First-principles data

HSE06 with spin-orbit coupling run on BiScS2 in C2/c finished: decrease in the HSE06 bandgap on including SOC = 0.00 eV